{"compound": "Fe₅Ir", "space_group": "P4/mmm, #123", "method": "DFT-HSE06", "magnetic moment per formula unit [μB]": 15.58}
{"compound": "K2Na7Sb3", "space_group": "I4/mmm", "method": "HSEsol", "magnetic moment [μB/formula unit]": 0.00}
{"compound": "V₂Fe₅", "space_group": "I4/mmm, #139", "method": "DFT-r2SCAN", "net moment [μB/formula unit]": 0.00}
{"compound": "Sc₂TeO₆ (scandium tellurate)", "space_group": "P321, #150", "method": "DFT-r2SCAN", "magnetic moment [μB/formula unit]": 0.00}
{"compound": "Mg4VO5", "space_group": "I4/m", "method": "r2SCAN+U", "net moment per formula unit [μB]": 0.00}
{"compound": "Zn₂P₂S₆ (zinc phosphorus trisulfide)", "space_group": "C2/m, #12", "method": "r2SCAN+rVV10", "net magnetic moment [μB per formula unit]": 0.00}
{"compound": "L21 Co₂FeSi", "method": "DFT-PBEsol", "total spin moment per formula unit [μB]": 5.30}
{"compound": "AlTiS3", "space_group": "Cm", "method": "r2SCAN+rVV10", "remark": "the magnetic order is undecided", "magnetic moment per formula unit [μB]": 0.26}
{"compound": "V₂Sn₂S₇Se", "space_group": "P3m1, #156", "method": "PBE+D3(BJ)", "remark": "another spin order may be lower", "net moment [μB/formula unit]": 2.05}
{"compound": "CrReF7", "space_group": "C2221", "method": "r2SCAN+U+rVV10", "net moment [μB/formula unit]": 0.00}
{"compound": "SrTa₂O₆ (strontium metatantalate)", "space_group": "P4/mmm, #123", "method": "DFT-HSE06", "net moment per formula unit [μB]": 0.00}
{"compound": "Mg₂V₃N₅", "space_group": "P-1, #2", "method": "DFT-r2SCAN", "net magnetic moment [μB per formula unit]": 0.00}
{"compound": "Ag₂Al", "space_group": "Cmcm, #63", "method": "r2SCAN+rVV10", "net moment per formula unit [μB]": 0.00}
{"compound": "LiCr₂Be₃", "space_group": "P6₃/mmc, #194", "method": "DFT-r2SCAN", "total spin moment per formula unit [μB]": 0.00}
{"compound": "CuCoVO₄", "space_group": "R3, #146", "method": "r2SCAN+U+rVV10", "remark": "the magnetic order is undecided", "net moment per formula unit [μB]": 0.00}
{"compound": "Ca₃Re₂CoO₉", "space_group": "Cmcm, #63", "method": "PBE+U", "remark": "another spin order may be lower", "net moment [μB/formula unit]": 3.12}
{"compound": "LiLuIn", "space_group": "P-62m", "method": "DFT-r2SCAN", "magnetic moment [μB/formula unit]": 0.00}
{"compound": "CoPtCu₂", "space_group": "P4mm, #99", "method": "vdW-DF-C09", "remark": "another spin order may be lower", "magnetic moment [μB/formula unit]": 1.82}
{"compound": "NaAu₃VTe₄", "space_group": "P-43m, #215", "method": "r2SCAN+SOC", "remark": "another spin order may be lower", "total spin moment per formula unit [μB]": 1.02}
{"compound": "Sc2TeS", "space_group": "R-3m", "method": "r2SCAN+rVV10", "total magnetic moment [μB/formula unit]": 0.00}
{"compound": "Ba6Cr5VO24", "space_group": "P21/m", "method": "r2SCAN+U", "remark": "the magnetic order is undecided", "total spin moment per formula unit [μB]": 1.00}
{"compound": "V₂CoNi₂Si₄", "space_group": "P3m1, #156", "method": "DFT-PBEsol", "remark": "another spin order may be lower", "total magnetic moment [μB per formula unit]": 1.38}
{"compound": "CrCu₂", "space_group": "I4/mmm, #139", "method": "WC", "total magnetic moment [μB per formula unit]": 0.00}
{"compound": "kesterite Cu₂BeSnS₄", "method": "DFT-HSE06", "magnetic moment [μB per formula unit]": 0.00}
{"compound": "Co₂RuSi₂", "space_group": "R3m, #160", "method": "DFT-HSE06", "remark": "another spin order may be lower", "total spin moment [μB per formula unit]": 2.02}
{"compound": "ScPd₇", "space_group": "Cmmm, #65", "method": "DFT-r2SCAN", "M_tot [μB per formula unit]": 0.00}
{"compound": "ZrCoAs", "space_group": "P6₃mc, #186", "method": "DFT-r2SCAN", "net magnetic moment [μB per formula unit]": 0.00}
{"compound": "EuTe (europium telluride)", "space_group": "Fm-3m, #225", "method": "r2SCAN+rVV10", "total spin moment [μB per formula unit]": 7.0}
{"compound": "Ga₃HfN₄", "space_group": "P3m1, #156", "method": "DFT-r2SCAN", "total magnetic moment [μB/formula unit]": 0.00}
{"compound": "CoNi6Al", "space_group": "Fm-3m", "method": "DFT-r2SCAN", "total magnetic moment [μB per formula unit]": 5.32}
{"compound": "Ba2ScO3F", "space_group": "Immm", "method": "DFT-r2SCAN", "net magnetic moment [μB per formula unit]": 0.00}
{"compound": "BaScO₂(OH)", "space_group": "Pmc2₁, #26", "method": "DFT-r2SCAN", "magnetic moment per formula unit [μB]": 0.00}